DFT results

According to DD-r2SCANH with spin-orbit coupling, GeF2 in P212121 has a computed band gap of 6.88 eV.
According to GGA-PBEsol, L12 TiPd3 has an electron-phonon resistivity at 300 K of 11.8 μΩ·cm.
At the PET-OMAD-S (machine-learned potential) level, L1₂-ordered AgPt3 shows a S-wave velocity of the polycrystalline material of 1.854 km s⁻¹ and a Debye temperature Θ_D from the average sound velocity of 250.8 K.
At the r²SCAN level, tetragonal ThNiBN in P4/nmm shows a volume of 12.6 Å3/atom.
At the PET-MAD-S 1.6+D3(BJ) (machine-learned potential) level, a 2D sheet of monoclinic ordered W0.5Mo0.5S1.25Se0.75 in Cm (1 layer thick) shows a cleavage energy of 0.48 J/m².
According to r²SCAN, cubic ordered AgBr0.25Cl0.75 in Pm-3m has a hole effective mass in the heaviest direction of 0.778 m₀, an energy separation between the highest and second-highest valence bands at the VBM k-point of 0.00 eV, a largest effective mass of either carrier type along any direction of 0.78 m₀ and a maximum DOS mass m_d* of the two carrier types of 1.72 m₀.
According to r²SCAN, orthorhombic HfTa2CAs in Cmcm has a volumetric mass density of 13.82 g/cm^3, a formation energy ΔE_cp relative to the most competing phases of 172 meV atom⁻¹, a cohesive energy per atom of 7.26 eV per atom and a density of states at the Fermi level of 0.47 per eV per atom.
At the r²SCAN level, triclinic LaYNiMnO6 in P-1 shows a volumetric mass density of 6.46 g/cm^3, a formation energy ΔE_cp relative to the most competing phases of 21 meV atom⁻¹ and a cohesive energy per atom of 6.13 eV per atom.
According to r2SCAN+rVV10, rhombohedral Na4HgSb2 in R-3m (remark: without LO-TO splitting) has a highest Γ-point phonon frequency of 192 cm^-1.
According to HSE, MgSb2F12 in R-3 has a computed band gap of 7.05 eV.
According to GGA-PBEsol, rhombohedral sodium indate in R-3m (+0.5% [0001] uniaxial strain) has a frequency of the lowest Γ-point optical mode (negative values denote imaginary frequencies) of 144.2 cm^-1, an average κ_L at room temperature of 9.964 W m-1 K-1, an in-plane (⊥ c) lattice thermal conductivity at room temperature of 12.71 W m-1 K-1 and an isotropic average of the lattice thermal conductivity tensor at room temperature in the absence of isotopic disorder of 9.975 W m-1 K-1.
At the rev-vdW-DF2 level, a sheet of SnGeSe2 in Pmc21 (3 layers) shows a cleavage energy of 0.52 J/m².